According to DFT-r2SCAN, Al9Fe2Ba in P6/mmm, hexagonal has a ρ_calc of 3.76 g/cm³. As measured, Al9Fe2Ba (P6/mmm) has a density of 3.64 g/cm³ (single crystal, measured density).

According to PET-OMat-S (machine-learned potential), Y6Ag4AlGa in I4/mmm has a mean atomic volume of 24 Å3/atom.

At the DFT-r2SCAN level, InZnMg2 in P4/mmm, tetragonal shows a spectral reflectance R(λ) at 450 nm of 83 %, a spectral reflectance R(λ) at 550 nm of 80 %, a spectral reflectance R(λ) at 633 nm of 73 % and a spectral reflectance R(λ) at 650 nm of 74 %.

According to HSE12, Ag2SrBaS2Se in Cm, monoclinic (under an applied pressure of 3 GPa) has a computed band gap E_g of 2.2 eV.

According to r²SCAN+rVV10, the (131) surface of PtTh3Te2 in C2/m has a work function Φ of 3.2 eV.

At the DFT-r2SCAN level, VRu2Si in Fm-3m (at 7.5 GPa) (remark: not the ground state) shows a cell length a of 5.849 Å, a ρ_calc of 9.334 g/cm³ and a mean NN distance of 2.533 Å.

At the r²SCAN+rVV10 with HSE06 band edges level, interstitial S in In2Bi4S9 in P-3c1, trigonal (growth conditions most conducive to defect formation) (remark: further charges may be stable) shows a formation energy for E_F in the middle of the band gap of 0.54 eV.

At the r²SCAN with HSE06 band edges level, Zr on Y's site in YB3O6 in Ibam (in the growth that favours it most) shows a formation energy at the VBM for charge state +1 of -2.73 eV, a formation energy at the VBM for charge state 0 of 1.71 eV and a formation energy at the VBM for charge state -1 of 8.85 eV.

According to r²SCAN+rVV10, Ce2PbRb3S6 in C2/m, monoclinic has a logarithmic volume derivative of the magnetic moment of 0.31 and a B of 42.4 GPa.

According to r²SCAN+rVV10, K3SbCl7 in Cm, monoclinic has a ΔE to next VB (same spin) of 0.72 eV.

At the r²SCAN+rVV10 level, Bi2Te2Se(0001) (R-3m)/La2O3(0001) (P-3m1) shows a work of interfacial separation of 0.30 J/m2, a shortest nearest-neighbour distance across the interface of 3.17 Å and an interfacial dipole of 0.06 eV.

According to r²SCAN with spin–orbit coupling, SnSr2Te2S2 in P2_1/m, monoclinic (remark: The undoped crystal's own electrons and holes change the coefficient by 10 μV/K or more up to 10¹⁸ per cm³ at 600 K and up to 10¹⁹ at 900 K, and the second set's often at heavier doping and lower temperature too. Those values, of which some even have their sign reversed, hang on the gap, and on giving electrons and holes the same relaxation time. r2SCAN usually makes a gap too narrow. HSE06 gives these bands a gap of 0.87 eV) has a thermopower S (undoped, best-conducting direction, 300 K) of -820 μV K⁻¹, a thermopower S (undoped, best-conducting direction, 600 K) of -517 μV K⁻¹, a thermopower S (undoped, best-conducting direction, 900 K) of -415 μV K⁻¹, an undoped Seebeck coefficient along the second-best conducting direction at 300 K of 694 μV K⁻¹, an undoped Seebeck coefficient along the second-best conducting direction at 600 K of 384 μV K⁻¹ and an undoped Seebeck coefficient along the second-best conducting direction at 900 K of 281 μV K⁻¹.

At the MGGAC level, MgHgSi2As3P in P1 shows a hole eff. mass (directional harmonic avg.) of 0.360 mₑ.

According to DFT-r2SCAN, AlIrSi in Amm2, orthorhombic has an average Bader volume of Ir of 26.0 Å3, an average Bader volume of Al of 5.5 Å3 and an average Bader volume of Si of 11.9 Å3.

According to DFT-PBEsol, ScSiIO6 in P312 (remark: doubtful: two programs disagree under PBEsol) has a computed band gap E_g of 1.5 eV.

According to DFT-r2SCAN, ScPd3Sn2 in Cmmm has a Sc 3d PDOS at E_F (states/eV/Sc atom) of 0.56, a Pd 4d PDOS at E_F (states/eV/Pd atom) of 0.18, a Sn 5s PDOS at E_F (states/eV/Sn atom) of 0.14 and a Sn 5p PDOS at E_F (states/eV/Sn atom) of 0.37.

At the DFT-PBEsol level, Cs2SbOF5 in I4mm, tetragonal (remark: doubtful) shows a hole eff. mass (directional harmonic avg.) of 3.222 mₑ.

At the r²SCAN+U level, Ca2CrZrO6 in P21/c shows a compression modulus of 179 GPa.

According to DFT-HSE06, NiEu2BaO5 in Immm, orthorhombic has a maximum absolute local magnetic moment on Eu (atomic-sphere integration) of 5.91 μ_B and a maximum absolute local magnetic moment on Ni (atomic-sphere integration) of 1.65 μ_B.

At the DFT-r2SCAN level, ZnLi2GeS4 in Pc, monoclinic shows a m_h* along b of 0.76 mₑ, a hole effective mass at 5° from the normal to the ab plane of 2.0 mₑ and a hole band mass in a direction inclined at 5° to [100] of 2.2 mₑ.

According to r²SCAN with HSE06 band edges, interstitial Ga in luzonite-type In0.25Ga0.75P in P-43m, cubic (growth conditions most conducive to defect formation) (remark: further charges may be stable) has a formation energy at the VBM for charge state +3 of 1.47 eV, a formation energy at the VBM for charge state +2 of 1.88 eV, a formation energy at the VBM for charge state +1 of 2.32 eV and a formation energy at the VBM for charge state 0 of 4.35 eV.

According to DFT-PBEsol, TiZr2N in Immm, orthorhombic has a ρ_calc of 6.17 g/cm³, an E_hull (compound itself excluded from the hull) of 33 meV/atom and a DOS at the Fermi level of 0.75 per eV per atom.

According to DFT-r2SCAN, Ir4MnY2As3 in P-4m2, tetragonal (remark: not the ground state) has a net magnetic moment μ of 0.4 μ_B/atom.

At the DFT-r2SCAN level, Ir2MgSc in P4/mmm, tetragonal shows a DOS(E_F) of 0.31 per eV per atom.